Calculated properties

[DFT-PBE] ZrBaSi2O7 (Imma): unit cell volume (44 atoms) = 489.6 Å³
[r2SCAN+rVV10] Ru2SrP2 (I4/mmm): unit cell volume (Z = 2) = 181.0 Å³, volume per atom = 18.10 Å³
[HSEsol] Hf2CaGeO7 (Cmcm): cell volume = 487.1 Å³, number of formula units Z = 4
[PET-OMat-S (machine-learned potential)] Ir4NbTa (P1): volume of the unit cell = 93.66 Å³, number of formula units Z = 1, volume per atom = 15.61 Å³
[DFT-r2SCAN] AuHg (Pm-3m): unit cell volume = 39.26 Å³, number of atoms in the cell = 2
[DFT-r2SCAN] HfCo4Rh (F-43m): conventional cell volume (24 atoms) = 306.5 Å³
[BEEF-vdW] Ga3AlPBi3 (Pmm2): volume of the conventional unit cell = 243.3 Å³, number of atoms in the cell = 8
[BEEF-vdW] GaTb4SbS9 (Aea2): volume of the conventional unit cell (Z = 8) = 2723 Å³
[DFT-PBEsol] Sn2V (P6422): unit-cell volume (9 atoms) = 171.4 Å³, volume per atom = 19.04 Å³
[DFT-r2SCAN] AuYLa2 (Imm2): unit cell volume = 249.5 Å³, number of formula units Z = 2, volume per atom = 31.19 Å³
[DFT-PBE] TiCsCl3 (P63/mmc): unit cell volume = 286.0 Å³, number of atoms in the cell = 10
[SevenNet-l3i5 (machine-learned potential)] Co8TaY3 (R3m): volume of the conventional unit cell (hexagonal axes, Z = 3) = 519.6 Å³, volume per atom = 14.43 Å³
[revTPSS] In2CuPd5 (Pbam): unit cell volume = 244.2 Å³, number of formula units Z = 2
[DFT-r2SCAN] CuYSe2 (P3m1): unit-cell volume = 92.36 Å³, number of atoms in the cell = 4
[BEEF-vdW] O (Cmme): unit cell volume = 106.8 Å³, number of atoms in the cell = 8, volume per atom = 13.35 Å³
[DFT-r2SCAN] AlNaK2F6 (Fm-3m): volume of the unit cell = 525.1 Å³, number of formula units Z = 4